Calculated properties

- film of orthorhombic Sr3As4(010) on trigonal CaMg2Bi2(10-11): r2SCAN+rVV10 ideal work of separation (W_sep) 0.620 J m⁻², shortest nearest-neighbour distance across the interface 2.70 Å, dipole-induced potential shift at the interface -0.689 eV
- film of cubic lutetium monosulfide (100) on zircon-type tantalum borate (110): r2SCAN+rVV10 (remark: this method failed a lab check: work of separation) ideal work of separation (W_sep) 1.60 J m⁻²